compound; theory; remark; result
MoTeS on Mo0.25W0.75S2; HSE06 with r2SCAN's spin-orbit shift; -; "calculated band gap E_g of Mo0.25W0.75S2 2.05 eV; calculated band gap E_g of MoTeS 1.49 eV"
YOI/HfNI heterobilayer; HSE06 with r2SCAN's spin-orbit shift; -; "calculated band gap E_g of HfNI 1.37 eV; calculated band gap E_g of YOI 4.44 eV"
PtTe2/In2Se3-up heterobilayer; HSE06 with r2SCAN's spin-orbit shift; unreliable, as it has next to no gap; "calculated band gap E_g of In2Se3-up 1.50 eV; calculated band gap E_g of PtTe2 0.646 eV"
antimonene on PtS2; HSE06 with r2SCAN's spin-orbit shift; -; "calculated band gap E_g of PtS2 2.62 eV; calculated band gap E_g of antimonene 1.47 eV"
Sb2Te3/SnS2 heterobilayer; HSE06 with r2SCAN's spin-orbit shift; unreliable, as it has next to no gap; "calculated band gap E_g of SnS2 2.46 eV; calculated band gap E_g of Sb2Te3 0.718 eV"
WSe2/Cu2WS4 heterobilayer; HSE06 with r2SCAN's spin-orbit shift; -; "calculated band gap E_g of Cu2WS4 2.485 eV; calculated band gap E_g of WSe2 1.720 eV"
CaFI/SnSe2 heterobilayer; HSE06 with r2SCAN's spin-orbit shift; -; "calculated band gap E_g of SnSe2 1.45 eV; calculated band gap E_g of CaFI 5.25 eV"
WSeTe/MoTeS heterobilayer; HSE06 with r2SCAN's spin-orbit shift; unreliable, as it has next to no gap; "calculated band gap E_g of MoTeS 1.49 eV; calculated band gap E_g of WSeTe 1.49 eV"
In2Se3-oct/HfNCl heterobilayer; HSE06 with r2SCAN's spin-orbit shift; -; "calculated band gap E_g of HfNCl 3.373 eV; calculated band gap E_g of In2Se3-oct 1.504 eV"
BiOCl on ZrSe2; HSE06 with r2SCAN's spin-orbit shift; -; "calculated band gap E_g of ZrSe2 1.08 eV; calculated band gap E_g of BiOCl 3.51 eV"